DFT results

monoclinic In₂AlAs₃ (Cm)
functional: HSE
volume of the conventional unit cell: 268.0 Å³
number of atoms in the cell: 12

monoclinic Mg₂ZrS₄ (C2/m)
functional: MACE-MPA-0 (machine-learned potential)
volume of the conventional unit cell (Z = 2): 328.9 Å³

Ti5In (Amm2)
functional: GGA-PBEsol
volume of the conventional unit cell (Z = 2): 208.8 Å³

trigonal Ti₄Ta₅C₈F₂ (P3m1)
functional: r²SCAN+rVV10
volume of the conventional unit cell: 212.8 Å³
number of atoms in the cell: 19

tetragonal Hg₃S₂Te (I4/mmm)
functional: r²SCAN+rVV10
volume of the conventional unit cell (12 atoms): 279.3 Å³

rhombohedral Na₃Tl₃VCl₈ (R3̄m)
functional: r²SCAN+U+rVV10
volume of the conventional unit cell (hexagonal axes, Z = 3): 1218 Å³

orthorhombic YMg₃Pt₃Sn₂ (Amm2)
functional: GGA-PBE
volume of the conventional unit cell (Z = 2): 368.6 Å³
volume per atom: 20.48 Å³

rhombohedral Si₅C₂Ge₃ (R3m)
functional: GFN1-xTB (tight binding)
volume of the conventional unit cell (hexagonal axes): 538.1 Å³
number of formula units Z: 3

monoclinic La₃HF₂Cl₆ (Cm)
functional: SevenNet-l3i5+D3(BJ) (machine-learned potential)
volume of the conventional unit cell (24 atoms): 548.0 Å³

tetragonal Ti₂HfCN₂ (I4/mmm)
functional: DFT-LDA
volume of the conventional unit cell (12 atoms): 121.6 Å³

Zr2CS MAX phase (P63/mmc)
functional: MACE-MPA-0 (machine-learned potential)
volume of the conventional unit cell: 124.0 Å³
number of atoms in the cell: 8

tetragonal CsRbPdGe₂ (P4₂/mcm)
functional: r²SCAN+rVV10
volume of the conventional unit cell: 707.2 Å³
number of atoms in the cell: 20

InBAl2Sb4 (Pm)
functional: DFT-LDA
volume of the conventional unit cell: 213.9 Å³
number of formula units Z: 1

orthorhombic Sr₈Si₁₁ (Imm2)
functional: r²SCAN
volume of the conventional unit cell: 979.3 Å³
number of formula units Z: 2

monoclinic Zn₂SnSe₃S (Cm)
functional: GGA-PBEsol
volume of the conventional unit cell: 338.1 Å³
number of atoms in the cell: 14

pyrite-type platinum dibismuthide
functional: GGA-PBE
volume of the conventional unit cell: 318.4 Å³
number of atoms in the cell: 12

zincblende boron arsenide
functional: GFN1-xTB (tight binding)
volume of the conventional unit cell: 104.4 Å³
number of formula units Z: 4

full-Heusler MnPd₂Sn
functional: HSE
volume of the conventional unit cell: 264.5 Å³
number of atoms in the cell: 16

orthorhombic RuAg (Pmma)
functional: r²SCAN
volume of the conventional unit cell (Z = 2): 62.48 Å³

monoclinic Li₂Ge₂S₃ (C2/m)
functional: GGA-PBEsol
volume of the conventional unit cell: 281.8 Å³
number of formula units Z: 2

ThCr2Si2-type ScCo₂Si₂
functional: PET-OMat-S (machine-learned potential)
volume of the conventional unit cell: 136.6 Å³
number of formula units Z: 2
volume per atom: 13.66 Å³

monoclinic Mo₄Ru₅Ag (C2/m)
functional: PET-MAD-S 1.6 (machine-learned potential)
volume of the conventional unit cell (Z = 2): 293.2 Å³
volume per atom: 14.66 Å³

MoO2 (P21/c)
functional: r²SCAN+rVV10
volume of the conventional unit cell: 269.8 Å³
number of formula units Z: 8
volume per atom: 11.24 Å³

hexagonal potassium arsenide (K₃As) (P6₃/mmc)
functional: r²SCAN
volume of the conventional unit cell (8 atoms): 297.4 Å³

LaCo12B6 (R-3m)
functional: r²SCAN
volume of the conventional unit cell (hexagonal axes, Z = 3): 569.4 Å³

Th(BH4)4 (I-42m)
functional: r²SCAN+rVV10
volume of the conventional unit cell (Z = 2): 302.4 Å³

tetragonal Ti₃HfCN₃ (P4mm)
functional: GGA-PBEsol
volume of the conventional unit cell (Z = 1): 80.65 Å³
volume per atom: 10.08 Å³

rhombohedral CdAl₄As₄Se (R3m)
functional: PET-OMat-S (machine-learned potential)
volume of the conventional unit cell (hexagonal axes): 737.5 Å³
number of atoms in the cell: 30

orthorhombic ZrTi₁₂Sn₃ (Pmmm)
functional: r²SCAN
volume of the conventional unit cell (Z = 1): 293.3 Å³

SrIr2Si2 (I4/mmm)
functional: GGA-PBEsol
volume of the conventional unit cell (10 atoms): 174.5 Å³

monoclinic Mo₄STe₇ (Pm)
functional: rev-vdW-DF2
volume of the conventional unit cell: 293.9 Å³
number of formula units Z: 1
volume per atom: 24.49 Å³

tetragonal Mg₄PdAl (I422)
functional: SCAN
volume of the conventional unit cell: 231.2 Å³
number of formula units Z: 2